Calculated properties

r²SCAN predicts that orthorhombic LaNi₁₂B₆ (space group Cmc2₁) has an absorption of a small sphere in water (400 to 700 nm) of 19 μm²/μm³ and an absorption of a small sphere in water (700 to 1350 nm) of 5.1 μm²/μm³. r²SCAN predicts that CaZn2CoTe4 (space group P-1) has a formation energy of -0.70 eV/atom. r²SCAN predicts that orthorhombic Y₆IrCu₅ (space group Cmmm) has an interband ε2 (3 eV) of 7.7 and an interband ε2 (5 eV) of 10. r²SCAN gives monoclinic Mg₃Zr₂NbN₆ (space group C2/m) a volume of 11.1 Å³/atom. HSE06 gives orthorhombic Rb₂SnBrCl₃I₂ (space group Fmm2) a highest zone-centre vibration of the computed cell of 290.5 cm⁻¹. LDA predicts that SrZrO2Te (space group P4mm) has a formation energy of -2.83 eV/atom. r²SCAN predicts that the triclinic AgV₂O₆(111) surface (space group P1̄) has a surface energy of 0.52 J/m2. r²SCAN predicts that monoclinic Ga₄GeS₇ (space group Pc) has an electrons per atom (filled shells, Ga 4s) of 1.0, a band centre from the valence band top (filled shells, Ga 4s) of -7.47 eV, an electrons per atom (filled shells, Ga 4p) of 1.7, an electrons per atom (filled shells, Ge 4s) of 1.8, a band centre from the valence band top (filled shells, Ge 4s) of -5.81 eV and an electrons per atom (filled shells, Ge 4p) of 1.8. r2SCAN+rVV10 gives orthorhombic BaSm₂S₄ (space group Pnma) a rms displacement along one axis at 0 K (Ba) of 0.039 Å, a rms displacement along one axis at 0 K (Sm) of 0.036 Å and a rms displacement along one axis at 0 K (S) of 0.052 Å. r²SCAN predicts that tetragonal NbPt₃Al₂ (space group P4/mmm) has a formation energy of -0.91 eV/atom. SevenNet-0 (machine-learned potential) predicts that orthorhombic WNi₂ (space group Immm) (under biaxial strain of -2% in the (001) plane) has a lowest optical phonon at the zone centre (negative if imaginary) of 140.1 cm⁻¹. PET-OMat-S (machine-learned potential) gives ScPdAs (space group F-43m) a lowest optical phonon at the zone centre (negative if imaginary) of 163.4 cm⁻¹, a mean lattice thermal conductivity at 300 K of 10.30 W/(m K) and a mean lattice thermal conductivity at 300 K with a single isotope of each element of 10.51 W/(m K). HSE06 gives rhombohedral ScGaN₂ (space group R3m) (constrained to the ScAlN₂ lattice) a calculated band gap of 3.60 eV. r²SCAN gives tetragonal InGe₂TaO₈ (space group I4̄m2) a shear modulus of 88.0 GPa, a Young's modulus of 233 GPa, a Poisson ratio of 0.33, a density of 6.91 g/cm³, a hydrostatic bulk modulus of 220 GPa and a universal anisotropy index of 1.0. r²SCAN predicts that TiPdIn (space group P63/mmc) has a field gradient Vzz (Ti) of -4.51 ×10²¹ V/m², a field gradient's asymmetry (Ti) of 0.01, a quadrupole coupling size (Ti) of 27.0 MHz, a highest NQR line (Ti) of 5.78 MHz, a field gradient Vzz (Pd) of 6.27 ×10²¹ V/m² and a field gradient's asymmetry (Pd) of 0.01. r2SCAN+rVV10 predicts that trigonal RbCaYBr₆ (space group P3̄1c) has a distance to the next valence band of 0.00 eV. HSE06 gives Be at the Ga position adjacent to Li at an interstitial site (Be_Ga–Liᵢ) in β-Ga₂O₃ (space group C2/m) (remark: shallow levels aren't counted) a highest stable charge of 1 e and a lowest stable charge of 0 e. r²SCAN gives orthorhombic Sc₈Ru₂Pt (space group Imm2) a colour CIELAB (L*) of 75, a colour CIELAB (a*) of 1, a colour CIELAB (b*) of 2 and a colour CIELAB (C*) of 2. r²SCAN predicts that InAlO3 (space group Pnma) has an energy above hull of 47 meV/atom, a cohesive energy of 5.44 eV/atom and a density of 6.44 g/cm³. SevenNet-l3i5 (machine-learned potential) predicts that hexagonal CaNi₃Al₂ (space group P6/mmm) (at p = 4 GPa) has a volume of 14.7 Å³/atom. rev-vdW-DF2 gives an isolated sheet of trigonal Sn₂Se₃ (space group P3̄m1) (layer count 1) (remark: doubtful: it includes the strain energy of another functional's geometry) a formation energy of -0.33 eV/atom. r2SCAN+rVV10 predicts that monoclinic ScSbS₃ (space group P2₁/m) (600 K) has a lattice thermal conductivity within one 100 nm grain (a) of 1.9 W/(m K), a lattice thermal conductivity within one 100 nm grain (b) of 3.3 W/(m K) and a lattice thermal conductivity within one 100 nm grain (c) of 0.46 W/(m K). r²SCAN predicts that the (110) surface of La3GaO6 (space group Cmc21) has a surface ionization energy of 4.96 eV. r2SCAN+rVV10 predicts that monoclinic K₃La₂ScS₆ (space group C2/m) has an electron mass (along b) of 0.68 m_e, an electron mass (at 17° from [101]) of 0.74 m_e and an electron mass (at 13° from [10−1]) of 0.96 m_e.